First-principles data

Crystal	Functional	Result
cubic BP(110) on a rhombohedral AgScO2(01-12) substrate, fit 4	r2SCAN+rVV10 with HSE06 band edges	valence-band edge of BP above that of AgScO2 1.77 eV; conduction-band edge of BP above that of AgScO2 0.193 eV
monoclinic LaTaO4(100) on a cubic KMgF3(110) substrate	r2SCAN+rVV10 with HSE06 band edges	valence-band edge of LaTaO4 above that of KMgF3 3.21 eV; conduction-band edge of LaTaO4 above that of KMgF3 -1.59 eV
orthorhombic SrIn2O4(100) on a trigonal Pd3P2S8(0001) substrate	r2SCAN+rVV10 with HSE06 band edges	valence-band edge of SrIn2O4 above that of Pd3P2S8 -0.14 eV; conduction-band edge of SrIn2O4 above that of Pd3P2S8 0.82 eV
cubic SrS(100) on a cubic PbS(100) substrate	r2SCAN+rVV10 with HSE06 band edges	valence-band edge of SrS above that of PbS -1.70 eV
trigonal CaCd2As2(0001) on a tetragonal AgTcO4(001) substrate	r2SCAN+rVV10 with HSE06 band edges	valence-band edge of CaCd2As2 above that of AgTcO4 2.26 eV; conduction-band edge of CaCd2As2 above that of AgTcO4 0.645 eV
monoclinic Y2MoO6(100) on a tetragonal Sr2ZnN2(001) substrate	r2SCAN+rVV10 with HSE06 band edges	valence-band edge of Y2MoO6 above that of Sr2ZnN2 -2.49 eV; conduction-band edge of Y2MoO6 above that of Sr2ZnN2 -0.78 eV
Fm-3m CsF(100) on P63mc InN(11-20)	r2SCAN+rVV10 with HSE06 band edges	valence-band edge of CsF above that of InN -4.05 eV; conduction-band edge of CsF above that of InN 2.62 eV
tetragonal SrO2(001) on an orthorhombic Sc2S3(001) substrate	r2SCAN+rVV10 with HSE06 band edges	valence-band edge of SrO2 above that of Sc2S3 -1.61 eV; conduction-band edge of SrO2 above that of Sc2S3 1.17 eV